Calculated properties

NaLi3SiO4 in I41/a, Na on Li's site, site 16f at 0.03 0.09 0.56; r2SCAN with HSE06 band edges; zero phonon line (electron capture at charge +1): 5.37 eV; relaxation energy (electron capture at charge +1): 1.55 eV; mean phonon energy (electron capture at charge +1): 75 meV; lower bound on the Huang Rhys factor (electron capture at charge +1): 20.6; classical barrier to nonradiative capture (electron capture at charge +1): 2.37 eV; emission peak if radiative (electron capture at charge +1): 3.83 eV